DFT results

Mo1 Pd1 W2 (P4/mmm, No. 123)
functional: HSE06
elastic constant C13: 242.7 GPa
elastic constant C33: 350.6 GPa
elastic constant C44: 104.0 GPa
Poisson's ratio (Hill average): 0.362
longitudinal speed of sound in a polycrystal: 5.124 km/s
transverse speed of sound in a polycrystal: 2.384 km/s

ZnSc2O (R-3m)
functional: PBEsol
elastic constant C13: 68.72 GPa
elastic constant C33: 177.2 GPa
elastic constant C44: 67.49 GPa
Poisson's ratio (Hill average): 0.259
longitudinal speed of sound in a polycrystal: 6.326 km/s
transverse speed of sound in a polycrystal: 3.606 km/s

AuAlSe2 (P42/m)
functional: r2SCAN
elastic constant C13: 8.06 GPa
elastic constant C33: 58.72 GPa
elastic constant C44: 5.83 GPa
Poisson's ratio (Hill average): 0.258
longitudinal speed of sound in a polycrystal: 2.036 km/s
transverse speed of sound in a polycrystal: 1.163 km/s

Co4 Fe1 Ga2 Zn1 (P4/mmm, No. 123)
functional: LDA
elastic constant C13: 192.6 GPa
elastic constant C33: 292.4 GPa
elastic constant C44: 148.8 GPa
highest zone-centre vibration of the computed cell: 311.7 cm⁻¹
largest spin moment on one atom: 2.646 μB
magnetocrystalline anisotropy (positive for an easy axis): 0.004 meV/atom

LuBiO2I2 (P4mm)
functional: HSE06+D3(BJ)
elastic constant C13: 18.60 GPa
elastic constant C33: 40.67 GPa
elastic constant C44: 18.52 GPa
Poisson's ratio (Hill average): 0.227